Calculated properties

crystal & symmetry & functional & result \\
\hline
GeS5Se5Sn4 & No. 8 & r2SCAN+D3(BJ) & cell volume 718.9 Å³; number of atoms in the cell 30 \\
CS3Sc4 & No. 139 & r2SCAN+SOC & unit cell volume 265.9 Å³; number of formula units Z 2 \\
Ag2Al4Cu3Ti & No. 8 & r2SCAN+D3(BJ)-ATM & cell volume (Z = 2) 299.2 Å³ \\
NiPtTa6 & No. 200 & EAM (force field) & unit cell volume 139.3 Å³; number of formula units Z 1; volume per atom 17.41 Å³ \\